Simulation summary

compound	symmetry	system	functional	remark	result
NdScO3	Pnma	electrons	HSE06	-	highest power factor normalised by the relaxation time at 300 K 24 ×10¹⁰ W/(m K² s); highest power factor normalised by the relaxation time at 600 K 47 ×10¹⁰ W/(m K² s); highest power factor normalised by the relaxation time at 900 K 55 ×10¹⁰ W/(m K² s)
AsMnSe4	C2/m, no. 12	300 K	r²SCAN+rVV10	metallic, and in good metals electrons carry most of the heat; the lattice part leaves out scattering by electrons, so may be too high	lattice thermal conductivity along the a axis 1.8 W m-1 K-1; phonon thermal conductivity along b 14 W m-1 K-1; κ_lat (c axis) 14 W m-1 K-1
SrFeGa3	Pm-3m	-	r2SCAN	-	interband ε2 at 3 eV 19; interband ε2 at 5 eV 5.4
Mg2N4SiSn	I-4, no. 82	under biaxial strain of -4.5% in the (001) plane, other dimensions fixed	HSE06	-	calculated direct band gap 4.285 eV
C3H4Cl2CuN2S	P21/c	-	r²SCAN+rVV10	-	unsigned quadrupole coupling constant (QCC) of S 25.2 MHz; highest NQR transition frequency for S 12.7 MHz
D019 Ir3Mo	-	300 K	r2SCAN	-	median free path of the heat carriers 33 nm; thermal-conductivity-weighted median phonon group velocity 2.2 km/s; median heat-carrier lifetime 19 ps
GeO4Ti	Cmmm, no. 65	600 K	r2SCAN	-	median group velocity of heat-carrying phonons along the direction of highest thermal conductivity 4.4 km/s; median phonon scattering time for heat-carrying modes in the direction of best heat conduction 1.3 ps
BaHfO8V2	P-3m1, no. 164	-	r2SCAN	-	average volume per atom 16.6 A^3/atom
MoTi2SiC4	P3m1	-	HSE06	-	E_f 0.00 eV atom⁻¹
η6-Cu5Sn4	C2, no. 5	-	r2SCAN	-	average QTAIM atomic volume of Cu 13.8 Å^3; average QTAIM atomic volume of Sn 22.1 Å^3
B2Co3Ho	P6/mmm, no. 191	ε_[11-20] = +1.5%, uniaxial	PBEsol	-	D_calc 9.593 g/cm^3; average nearest-neighbour interatomic distance 2.185 Å; shortest bond length from B to its first coordination sphere 2.049 Å
AlCa4P	P2/c, no. 13	-	r2SCAN	-	plasma frequency 1.19 eV; Fermi velocity vF (rms) 2.29 ×10⁵ m/s; resistivity–mean free path product (ρλ) 88.3 ×10⁻¹⁶ Ω m²; lowest plasma frequency ωp 0.55 eV; ωp,max 1.40 eV; electrical resistivity times electron mean free path (ρ·λ) for transport along the best axis 62.0 ×10⁻¹⁶ Ω m²
BaCa4KNb8O24Sr2	Pmmm, no. 47	-	r2SCAN	-	D_calc 5.34 g/cm^3; signed distance to the hull of all other phases (positive above) 45 meV/atom; atomisation energy per atom 6.40 eV atom⁻¹; density of states at the Fermi energy 0.26 per eV per atom
Ba2Pd6ZnSn	C2/m	-	r2SCAN	-	first-neighbor distance r(Pd–Zn) 2.56 Å; first-neighbor distance r(Pd–Sn) 2.62 Å; first-neighbor distance r(Ba–Pd) 3.28 Å
CGe2La3Y	Immm, no. 71	-	HSE06	-	calculated Eg 0.00 eV
CuZr6N4	Cmcm	-	HSE06	-	calculated Eg 0.00 eV